Calculated properties

When Hf$_{2}$Ti$_{3}$Sb$_{2}$ (C2/m, No. 12) is calculated with DFT-r2SCAN, the C$_{46}$ is 7.7 GPa.